formula & symmetry & functional & remark & formation energy from the elements [eV atom⁻¹] \\
\hline
Nb4PdIn & Cmmm & SCAN & doubtful: it includes the strain energy of another functional's geometry & -0.24 \\
BiNiTaO6 & P42nm & r2SCAN+U & - & -1.90 \\